Computed values

With r²SCAN, we obtain for AgCuTl2S4 (space group I-42m) a softest optical mode frequency at q = 0 (negative if unstable) of 40.77 1/cm.
Calculations on SnPb3S3Se (space group R3m, No. 160) with r²SCAN yield a softest optical mode frequency at q = 0 (negative if unstable) of -40.09 1/cm.
With BEEF-vdW, we obtain for Ca3PbO5 (space group P-43m) a softest optical mode frequency at q = 0 (negative if unstable) of -85.78 1/cm.
Calculations on NaNO2 (space group C2, No. 5) with GAM yield a softest optical mode frequency at q = 0 (negative if unstable) of 45.73 1/cm.
With r²SCAN, we obtain for Mg2SnHg3Se3Te3 (space group Cm, No. 8) (constrained to the Mg2ZnHg3Se3Te3 lattice) a softest optical mode frequency at q = 0 (negative if unstable) of 17.11 1/cm.
With PET-OMat-S (machine-learned potential), we obtain for Ga2NSb (space group Pmc21, No. 26) (uniaxial [100] strain of +2.4%) a softest optical mode frequency at q = 0 (negative if unstable) of 54.59 1/cm.
With MACE-MPA-0 (machine-learned potential), we obtain for YZrC2 (space group P4/mmm, No. 123) a softest optical mode frequency at q = 0 (negative if unstable) of -65.44 1/cm.
With HSE, we obtain for Ni2SnSb (space group P-6m2, No. 187) a softest optical mode frequency at q = 0 (negative if unstable) of 134.5 1/cm.
With GGA-PBEsol, we obtain for Hf6N2O (space group P-31m, No. 162) (under an applied pressure of 5 GPa) a softest optical mode frequency at q = 0 (negative if unstable) of 100.8 1/cm.
With HSE, we obtain for GaAl3BAs5 (space group R3m) (-2.25% biaxial strain in the (0001) plane) a softest optical mode frequency at q = 0 (negative if unstable) of 51.08 1/cm.
With r²SCAN, we obtain for ordered Ba0.25Sr0.5Ca0.25Te (space group P2/m, No. 10) (-0.5% (100) biaxial strain) a softest optical mode frequency at q = 0 (negative if unstable) of 48.60 1/cm, a direction-averaged optical dielectric constant of 5.501 and a n_avg (long-wavelength limit, mean over directions) of 2.345.
Calculations on TaCo2 (space group Cmmm, No. 65) with GGA-PBEsol yield a softest optical mode frequency at q = 0 (negative if unstable) of 100.3 1/cm.
With optB88-vdW, we obtain for AgPtCuAl (space group Pmmm, No. 47) a softest optical mode frequency at q = 0 (negative if unstable) of 70.34 1/cm.
Calculations on WRuCoPd (space group Pmmm, No. 47) with PET-OMat-S (machine-learned potential) yield a softest optical mode frequency at q = 0 (negative if unstable) of 56.89 1/cm.
With rev-vdW-DF2, we obtain for Rb2TaSCl5 (space group I4mm, No. 107) a softest optical mode frequency at q = 0 (negative if unstable) of 32.87 1/cm.
Calculations on Cu2AlBS4 (space group I-4, No. 82) (+0.8% (001) biaxial strain) with SevenNet-0 (machine-learned potential) yield a softest optical mode frequency at q = 0 (negative if unstable) of 80.81 1/cm.
Calculations on In3Ga3AlSb7 (space group R3m, No. 160) with PET-MAD-S 1.6 (machine-learned potential) yield a softest optical mode frequency at q = 0 (negative if unstable) of 22.33 1/cm, an orientation-averaged phonon thermal conductivity at 300 K of 11.18 W/m·K, a lattice thermal conductivity κ⊥ (normal to c) at 300 K of 12.16 W/m·K, a κph ∥ c at 300 K of 9.211 W/m·K and a Tr(κL)/3 at 300 K with zero isotopic mass variance of 11.28 W/m·K.
Calculations on TaRuAl (space group I4mm) with GGA-PBEsol yield a softest optical mode frequency at q = 0 (negative if unstable) of 171.8 1/cm, a basal-plane resistivity due to electron-phonon scattering at 300 K of 38.73 micro-ohm cm, a phonon-limited resistivity along the c axis at 300 K of 26.24 micro-ohm cm, a λep of 0.223 and a 300 K electron mean free path of 7.490 nm.
With PET-MAD-S 1.6 (machine-learned potential), we obtain for ordered Cs0.5Na0.5InSi (space group P4mm, No. 99) a softest optical mode frequency at q = 0 (negative if unstable) of 56.89 1/cm.
Experiment gives unstrained BiAsO4 (β, I41/a) a refractive index of 2.2 (at 589 nm, only one index listed). Calculations on tetrarooseveltite (BiAsO4) (-1% (110) biaxial strain) with GGA-PBEsol yield a softest optical mode frequency at q = 0 (negative if unstable) of 80.26 1/cm, a direction-averaged optical dielectric constant of 5.535 and a n_avg (long-wavelength limit, mean over directions) of 2.353.
With GGA-PBEsol, we obtain for ordered In0.6Ga0.2Al0.2As (space group R3m, No. 160) a softest optical mode frequency at q = 0 (negative if unstable) of 33.46 1/cm.
Calculations on Na2MnSnCl6 (space group R3, No. 146) with GGA-PBEsol yield a softest optical mode frequency at q = 0 (negative if unstable) of 71.89 1/cm.
With GGA-PBEsol, we obtain for CaPbF6 (space group Fm-3m, No. 225) (under an applied pressure of 4 GPa) a softest optical mode frequency at q = 0 (negative if unstable) of -78.29 1/cm, a direction-averaged optical dielectric constant of 2.102, a n_avg (long-wavelength limit, mean over directions) of 1.450 and a birefringence (ne − no) of 0.000.
Calculations on cubic perovskite SrHfO3 (under an applied pressure of 10 GPa) with GGA-PBEsol (remark: doubtful: two programs disagree under PBEsol) yield a softest optical mode frequency at q = 0 (negative if unstable) of -42.99 1/cm.